Simulation summary

We ran r2SCAN's bands fitted to HSE06's (with spin-orbit coupling) on hexagonal ordered InTe0.5Se0.5 [P-6m2, No. 187] and found that its bandgap of the input band structure (HSE06 with SOC) is 0.59 eV.